Simulation summary

When Rb2NbVO6 (C2/m, No. 12) is calculated with GGA-PBEsol, the conventional cell volume is 681.2 Å³ and the number of formula units Z is 4.